Computed values

yttrium oxide fluoride (No. 14), H interstitial (H(i)), optimal growth conditions for forming the defect
functional: r2SCAN with HSE06 band edges
formation energy with Fermi level at valence band top (charge +1): -1.71 eV
formation energy with Fermi level at valence band top (charge -1): 5.83 eV

BaYCuSe3 (No. 63), Cu-on-Y antisite defect (Cu(Y)), optimal growth conditions for forming the defect
functional: r2SCAN+rVV10 with HSE06 band edges
formation energy with Fermi level at valence band top (charge +2): 2.13 eV
formation energy with Fermi level at valence band top (charge -1): 1.95 eV
formation energy with Fermi level at valence band top (charge -2): 2.67 eV

MgSO4 (Cmcm), Cl on O's site, site 8g at 0.23 0.46 0.25, in the growth that favours it most
functional: r2SCAN with HSE06 band edges
formation energy with Fermi level at valence band top (charge +1): -0.31 eV
formation energy with Fermi level at valence band top (charge 0): 2.78 eV
formation energy with Fermi level at valence band top (charge -1): 7.36 eV

BaAlNbO5 (C2/c), K on Ba's site, in the growth that favours it most
functional: r2SCAN with HSE06 band edges
remark: further charges may be stable
formation energy with Fermi level at valence band top (charge +1): 1.50 eV
formation energy with Fermi level at valence band top (charge 0): 1.41 eV
formation energy with Fermi level at valence band top (charge -1): 2.59 eV

indium titanate (No. 62), In self-interstitial (In(i)), optimal growth conditions for forming the defect
functional: r2SCAN with HSE06 band edges
remark: further charges may be stable
formation energy with Fermi level at valence band top (charge +3): -5.76 eV

ZnGa2GeN4 (I-42m), C on N's site, in equilibrium with the phases into which the crystal would decompose
functional: r2SCAN with HSE06 band edges
formation energy with Fermi level at valence band top (charge +1): 2.53 eV
formation energy with Fermi level at valence band top (charge 0): 2.73 eV
formation energy with Fermi level at valence band top (charge -1): 4.06 eV

strontium dialuminate (No. 15), F-for-O substitution (F(O)), Wyckoff site 4e at 0, 0.47, 0.25, growth conditions giving the lowest defect formation energy
functional: r2SCAN with HSE06 band edges
remark: further charges may be stable
formation energy with Fermi level at valence band top (charge +1): -2.81 eV
formation energy with Fermi level at valence band top (charge -1): 7.39 eV

tin niobate (No. 15), O-site vacancy (V(O)), 8f site at (0.07, 0.08, 0.59), most favorable growth conditions for the defect
functional: r2SCAN with HSE06 band edges
remark: further charges may be stable
formation energy with Fermi level at valence band top (charge 0): 2.21 eV

low-pressure magnesium boronitride, O-for-N substitution (O(N)), 2c site (1/3, 2/3, 0.25), most favorable growth conditions for the defect
functional: r2SCAN with HSE06 band edges
formation energy with Fermi level at valence band top (charge +1): -1.74 eV

ordered Cd0.75Zn0.25Te (No. 121), Li-for-Cd substitution (Li(Cd)), Wyckoff position 2a at (0, 0, 0), chemical potentials most favourable to the defect
functional: r2SCAN+rVV10 with HSE06 band edges
formation energy with Fermi level at valence band top (charge 0): 0.88 eV
formation energy with Fermi level at valence band top (charge -1): 0.94 eV

TiFeRhAl (F-43m), Fe vacancy, in the growth that favours it most
functional: r2SCAN with HSE06 band edges
remark: further charges may be stable
formation energy with Fermi level at valence band top (charge -2): 1.56 eV

Sc2GeTe4 (No. 12), Ge-on-Te antisite defect (Ge(Te)), most favourable growth environment for this defect, position 4i, (x, y, z) = (0.37, 0, 0.02)
functional: r2SCAN+rVV10 with HSE06 band edges
remark: further charges may be stable
formation energy with Fermi level at valence band top (charge +2): 2.41 eV
formation energy with Fermi level at valence band top (charge +1): 2.50 eV
formation energy with Fermi level at valence band top (charge 0): 2.54 eV
formation energy with Fermi level at valence band top (charge -1): 2.65 eV
formation energy with Fermi level at valence band top (charge -2): 2.77 eV

BaLa2ZnS5 (No. 140), La-on-Ba antisite defect (La(Ba)), optimal growth conditions for forming the defect
functional: r2SCAN with HSE06 band edges
formation energy with Fermi level at valence band top (charge +1): -1.22 eV
formation energy with Fermi level at valence band top (charge 0): 1.10 eV

TiSn3O8 (Immm), interstitial Ti, in the growth that favours it most
functional: r2SCAN with HSE06 band edges
remark: further charges may be stable
formation energy with Fermi level at valence band top (charge +4): -7.05 eV
formation energy with Fermi level at valence band top (charge +3): -4.74 eV

Ba3(BO3)As (No. 194), Se-for-As substitution (Se(As)), optimal growth conditions for forming the defect
functional: r2SCAN with HSE06 band edges
remark: further charges may be stable
formation energy with Fermi level at valence band top (charge +1): -1.30 eV
formation energy with Fermi level at valence band top (charge 0): 0.93 eV

polar orthorhombic zirconium oxide, P interstitial (P(i)), optimal growth conditions for forming the defect
functional: r2SCAN with HSE06 band edges
formation energy with Fermi level at valence band top (charge -2): 14.37 eV

Sr6ZrO8 (No. 225), F-for-O substitution (F(O)), Wyckoff site 24e at 0.21, 0, 0, growth conditions giving the lowest defect formation energy
functional: r2SCAN with HSE06 band edges
remark: further charges may be stable
formation energy with Fermi level at valence band top (charge +1): -3.76 eV
formation energy with Fermi level at valence band top (charge 0): 1.15 eV

ScPSe3S (P-1), interstitial S, in the growth that favours it most
functional: r2SCAN+rVV10 with HSE06 band edges
remark: further charges may be stable
formation energy with Fermi level at valence band top (charge 0): 1.19 eV

TiSnO3 (No. 11), O-site vacancy (V(O)), Wyckoff site 2e at 0.81, 0.25, 0.33, growth conditions giving the lowest defect formation energy
functional: r2SCAN+rVV10 with HSE06 band edges
formation energy with Fermi level at valence band top (charge +2): -0.95 eV
formation energy with Fermi level at valence band top (charge +1): 0.47 eV
formation energy with Fermi level at valence band top (charge 0): 2.30 eV
formation energy with Fermi level at valence band top (charge -1): 4.46 eV
formation energy with Fermi level at valence band top (charge -2): 7.29 eV

K3BAs2 (No. 15), H interstitial (H(i)), optimal growth conditions for forming the defect
functional: r2SCAN+rVV10 with HSE06 band edges
formation energy with Fermi level at valence band top (charge +1): 0.87 eV
formation energy with Fermi level at valence band top (charge 0): 1.41 eV
formation energy with Fermi level at valence band top (charge -1): 2.29 eV

thorium nitride iodide (No. 129), Y-for-Th substitution (Y(Th)), optimal growth conditions for forming the defect
functional: r2SCAN+rVV10 with HSE06 band edges
remark: further charges may be stable
formation energy with Fermi level at valence band top (charge +3): -0.91 eV
formation energy with Fermi level at valence band top (charge +1): 1.41 eV
formation energy with Fermi level at valence band top (charge -1): 2.00 eV

Cu2CdSiTe2Se2 (No. 42), Mg-for-Cu substitution (Mg(Cu)), optimal growth conditions for forming the defect
functional: r2SCAN+rVV10 with HSE06 band edges
formation energy with Fermi level at valence band top (charge +1): 0.46 eV
formation energy with Fermi level at valence band top (charge 0): 1.63 eV

SiAs4Se8 (No. 216), H interstitial (H(i)), optimal growth conditions for forming the defect
functional: r2SCAN+rVV10 with HSE06 band edges
formation energy with Fermi level at valence band top (charge +1): 0.67 eV
formation energy with Fermi level at valence band top (charge -1): 2.51 eV

AgHg2AlS4 (No. 121), Nd-for-Hg substitution (Nd(Hg)), optimal growth conditions for forming the defect
functional: r2SCAN with HSE06 band edges
formation energy with Fermi level at valence band top (charge +1): -0.17 eV
formation energy with Fermi level at valence band top (charge 0): 1.38 eV

scheelite-type CaMoO4 (I41/a), Tb on Ca's site, in the growth that favours it most
functional: r2SCAN with HSE06 band edges
remark: further charges may be stable
formation energy with Fermi level at valence band top (charge +1): -3.72 eV
formation energy with Fermi level at valence band top (charge 0): 0.05 eV

CdBe2Se3 (Fdd2), interstitial Cd, in the growth that favours it most
functional: r2SCAN with HSE06 band edges
formation energy with Fermi level at valence band top (charge +2): 0.40 eV
formation energy with Fermi level at valence band top (charge +1): 2.13 eV
formation energy with Fermi level at valence band top (charge 0): 4.28 eV
formation energy with Fermi level at valence band top (charge -1): 7.23 eV
formation energy with Fermi level at valence band top (charge -2): 10.46 eV
formation energy with Fermi level at valence band top (charge -3): 14.49 eV

Ca4As3 (No. 55), S-for-As substitution (S(As)), most favourable growth environment for this defect, position 8i, (x, y, z) = (0.16, 0.18, 0.23)
functional: r2SCAN+rVV10 with HSE06 band edges
remark: further charges may be stable
formation energy with Fermi level at valence band top (charge +1): -0.09 eV
formation energy with Fermi level at valence band top (charge 0): 0.76 eV

AgCuCdSiS4 (I-4), Ho on Cd's site, in the growth that favours it most
functional: r2SCAN with HSE06 band edges
formation energy with Fermi level at valence band top (charge +1): 0.11 eV
formation energy with Fermi level at valence band top (charge 0): 2.19 eV
formation energy with Fermi level at valence band top (charge -1): 4.95 eV

lanthanum(III) selenite (No. 62), Hf-for-La substitution (Hf(La)), optimal growth conditions for forming the defect
functional: r2SCAN with HSE06 band edges
formation energy with Fermi level at valence band top (charge +2): -0.13 eV
formation energy with Fermi level at valence band top (charge +1): -0.48 eV
formation energy with Fermi level at valence band top (charge 0): 2.77 eV
formation energy with Fermi level at valence band top (charge -1): 5.39 eV
formation energy with Fermi level at valence band top (charge -2): 9.36 eV
formation energy with Fermi level at valence band top (charge -3): 13.06 eV

C2A (No. 69), N-for-O substitution (N(O)), lattice site 16n, (x, y, z) = (0.22, 0, 0.11), synthesis conditions where the defect forms most readily
functional: r2SCAN with HSE06 band edges
formation energy with Fermi level at valence band top (charge +1): 1.42 eV
formation energy with Fermi level at valence band top (charge 0): 2.16 eV
formation energy with Fermi level at valence band top (charge -1): 4.23 eV

In2Se2S (I41md), interstitial Se, in the growth that favours it most
functional: r2SCAN+rVV10 with HSE06 band edges
remark: further charges may be stable
formation energy with Fermi level at valence band top (charge +2): -0.08 eV
formation energy with Fermi level at valence band top (charge +1): 0.46 eV
formation energy with Fermi level at valence band top (charge 0): 0.35 eV
formation energy with Fermi level at valence band top (charge -2): 4.00 eV

ordered Mg0.5Cd0.5Te (No. 31), Mg-site vacancy (V(Mg)), optimal growth conditions for forming the defect
functional: r2SCAN+rVV10 with HSE06 band edges
remark: further charges may be stable
formation energy with Fermi level at valence band top (charge +3): 1.82 eV
formation energy with Fermi level at valence band top (charge +2): 1.51 eV
formation energy with Fermi level at valence band top (charge 0): 2.17 eV
formation energy with Fermi level at valence band top (charge -1): 2.56 eV
formation energy with Fermi level at valence band top (charge -2): 3.60 eV